{"compound": "Nb3Sb", "space_group": "Pm-3n", "system": "neutral niobium vacancy, in the niobium-rich limit", "method": "DFT-r2SCAN", "unrelaxed formation energy [eV]": 2.59, "change of net moment [μB]": 0.0}
{"compound": "Pd8Te", "space_group": "I4/mmm", "system": "neutral tellurium vacancy, in the tellurium-rich limit", "method": "DFT-r2SCAN", "unrelaxed formation energy [eV]": 2.71, "change of net moment [μB]": 0.0}
{"compound": "Ti3O3N2", "space_group": "Cmcm", "system": "neutral N vacancy, N-rich", "method": "DFT-r2SCAN", "unrelaxed formation energy [eV]": 3.24}
{"compound": "Ir3Sn7", "space_group": "Im-3m", "system": "neutral iridium vacancy, in the iridium-rich limit", "method": "DFT-r2SCAN", "unrelaxed formation energy [eV]": 2.80, "change of net moment [μB]": 0.0}
{"compound": "Ca2FeAlPO3", "space_group": "P4/nmm", "system": "neutral phosphorus vacancy, in the phosphorus-rich limit", "method": "DFT-r2SCAN", "unrelaxed formation energy [eV]": 3.74, "change of net moment [μB]": 0.1}
{"compound": "pyrochlore La2Sn2O7", "system": "neutral oxygen vacancy, 48f site at (0.42, 0.12, 0.12), O-rich conditions", "method": "DFT-r2SCAN", "unrelaxed formation energy [eV]": 5.23, "change of net moment [μB]": 0.0}
{"compound": "Hf2S", "space_group": "P6_3/mmc", "system": "neutral sulfur vacancy, in the sulfur-rich limit", "method": "DFT-r2SCAN", "unrelaxed formation energy [eV]": 4.74}
{"compound": "MgNi4Cu", "space_group": "F-43m", "system": "neutral nickel vacancy, in the nickel-rich limit", "method": "DFT-r2SCAN", "unrelaxed formation energy [eV]": 1.05, "change of net moment [μB]": 0.0}
{"compound": "β-Ta2N", "system": "neutral nitrogen vacancy, Wyckoff position 2d (1/3, 2/3, 0.5), N-rich conditions", "method": "DFT-r2SCAN", "unrelaxed formation energy [eV]": 3.49, "change of net moment [μB]": 0.0}
{"compound": "YCoGe", "space_group": "Pnma", "system": "neutral Y vacancy, Y-rich", "method": "DFT-r2SCAN", "unrelaxed formation energy [eV]": 3.76, "change of net moment [μB]": 0.6}
{"compound": "Fr2BeH4", "space_group": "Pnma", "system": "neutral francium vacancy, 4c position, (x, y, z) = (0.01, 0.25, 0.18), francium-rich environment", "method": "DFT-r2SCAN", "unrelaxed formation energy [eV]": 4.31, "change of net moment [μB]": 1}
{"compound": "Co7NiSi16", "space_group": "Fm-3m", "system": "neutral nickel vacancy, in the nickel-rich limit", "method": "DFT-r2SCAN", "unrelaxed formation energy [eV]": 2.59, "change of net moment [μB]": 0.0}